First-principles data

| crystal | space group | system | theory | remark | effective mass of electrons [m_0] |
|---|---|---|---|---|---|
| Ca4GeS5 | I4 | - | r2SCAN | doubtful | 0.46 |
| ordered Cs0.5Rb0.5H | R3m, rhombohedral | - | r2SCAN | - | 0.47 |
| GdRb3Si2O7 | P6_3/mmc, hexagonal | - | r2SCAN | - | 0.56 |
| ZnAgAsS3 | Cc, monoclinic | - | r2SCAN | - | 0.64 |
| SnLi2GeS4 | Cm, monoclinic | - | HSE06 | - | 0.39 |
| SnZr6O2F22 | P6_3mc, hexagonal | - | r2SCAN | - | 29.00 |
| PuLi2Cs3Cl9 | P-3m1, trigonal | - | r2SCAN+rVV10 | - | 37.00 |
| ZrSnSe4 | Imm2 | - | r2SCAN+rVV10 | - | 0.41 |
| YSe2Cl2 | C2/m | - | r2SCAN+rVV10 | - | 0.97 |
| PbLi2GeCl6 | R3, rhombohedral | - | r2SCAN+rVV10 | - | 1.40 |
| CdK4As2 | R-3m, rhombohedral | - | vdW-DF3-opt2 | - | 0.22 |
| CrK2CsO4 | I-42m, tetragonal | - | r2SCAN+U | - | 2.80 |
| CrSe3O9 | Cc, monoclinic | - | r2SCAN | - | 1.80 |
| Zn3Pb2Se3Te2 | R3m, rhombohedral | - | PBEsol | doubtful: the gap is so narrow that the bands may be inverted | 0.51 |
| CsOsF6 | R-3m | - | PBEsol | doubtful | 5.24 |
| N | P-1 | +0.75% uniaxial strain along [010] | r2SCAN+D3(BJ) | - | 1.31 |
| Cu2K4AsSb | Amm2, orthorhombic | ε_[100] = -1%, uniaxial | LDA | - | 0.25 |
| ordered Sn0.125Ge0.875Te | R3m, rhombohedral | - | r2SCAN+rVV10 | - | 0.23 |
| AgLaSr2Te4 | P2/m, monoclinic | - | r2SCAN+rVV10 | - | 0.45 |
| CrSrCsO4 | P2_1/m, monoclinic | - | r2SCAN+U | - | 5.00 |
| KInO2 | P-3m1 | - | MS2 | - | 0.31 |
| Ga2CaSe2Te2 | Cccm, orthorhombic | - | PBEsol | - | 0.31 |
| InLuO3 | P6_3cm, hexagonal | - | r2SCAN | - | 0.36 |
| alluaudite-type AgNi3H2P3O12 | - | - | r2SCAN+U | - | 27.00 |
| Mo2K3O6F3 | P6_3/mmc, hexagonal | - | r2SCAN | - | 5.30 |
| AlBa2SbSe5 | Cmc2_1, orthorhombic | - | r2SCAN+rVV10 | - | 0.62 |
| TiTlF4 | C2/c, monoclinic | - | r2SCAN+U | - | 7.90 |
| Cu2BiPrO2Se2 | P4mm, tetragonal | - | r2SCAN | - | 0.21 |
| ordered CsSb0.5As0.5 | Imm2, orthorhombic | - | r2SCAN+rVV10 | - | 0.27 |
| ScLaSe2O2 | Aea2, orthorhombic | - | r2SCAN-L | - | 0.48 |
| MgSr2Se3 | P-3m1, trigonal | - | LDA | - | 0.38 |
| hexagonal BaBr2 | P-62m | - | r2SCAN+rVV10 | - | 0.57 |